Simulation summary

Zr2Ag3 (P4/nmm) by DFT (r2SCAN) → bulk modulus B_0 119 GPa